DFT results

1. tetragonal ordered Ba4GeAs0.5P0.5 [#139]: DFT-PBEsol K_0 27 GPa
2. β2-UNa2F6: r²SCAN+U K_0 59 GPa
3. triclinic FeS2O8 [#1]: r²SCAN+U K_0 32 GPa
4. monoclinic PtTe5 [#10]: DFT-r2SCAN K_0 35 GPa
5. rhombohedral Mo3VZr2 [#166]: DFT-r2SCAN K_0 186 GPa
6. hexagonal In3Pd2La3 [#189]: DFT-r2SCAN K_0 67 GPa
7. tetragonal Ga6MnLa [#123]: DFT-r2SCAN K_0 75 GPa
8. rhombohedral Sn3Mg2S3Se2 [#166]: PET-MAD-S 1.6 (machine-learned potential) K_0 60 GPa
9. monoclinic Na2Cu(CO3)2·3H2O [#14]: r²SCAN+rVV10 K_0 39 GPa
10. Sr2ScHfAs4 [P2/m]: r²SCAN+rVV10 K_0 70 GPa
11. monoclinic Sn4La3Ba2 [#14]: DFT-r2SCAN K_0 42 GPa
12. tetragonal AlAuNi2 [#123]: DFT-r2SCAN K_0 190 GPa